compound & symmetry & functional & pressure increase per kelvin at constant volume and 300 K from r2SCAN+U [MPa/K] \\
\hline
MnV$_{2}$O$_{7}$ & P6$_{3}$/m, No. 176 & r²SCAN+U & 0.42 \\